Computed values

| Crystal | Symmetry | System | Method | Result |
|---|---|---|---|---|
| Pd2NiF9 | P321 | - | r2SCAN+U | rate of change of the band gap with pressure 4.0 meV/GPa; computed band-gap deformation potential dE_g/d ln V -0.09 eV; computed a_V (lowest direct gap) -0.33 eV; d(log moment)/d(log volume) -0.20; bulk modulus 23.4 GPa |
| Y3Si2 | P4/mbm | - | r²SCAN | optical dielectric constant (real part, 633 nm) 6.4; ε″(633 nm) 16 |
| WZ aluminium arsenide | - | p-type carriers | HSE06+SOC | S at carrier concentration 1e+18 cm⁻³ and T = 300 K 432 uV/K; S at carrier concentration 1e+19 cm⁻³ and T = 300 K 249 uV/K; S at carrier concentration 1e+20 cm⁻³ and T = 300 K 117 uV/K; S at carrier concentration 1e+21 cm⁻³ and T = 300 K 37 uV/K |
| GeSiO4 | I41md | - | AM05 | computed electronic band gap 3.0 eV |